DFT results

GGA-PBEsol gives monoclinic Al$_{2}$SSe$_{2}$ (#9) (+2% biaxial strain in the (010) plane, other dimensions held) (remark: without LO-TO splitting) a highest phonon wavenumber at q = 0 (without LO–TO splitting) of 476 cm⁻¹.

GGA-PBEsol gives cubic Cs$_{2}$KRhF$_{6}$ (#225) (remark: without LO-TO splitting) a highest phonon wavenumber at q = 0 (without LO–TO splitting) of 531 cm⁻¹.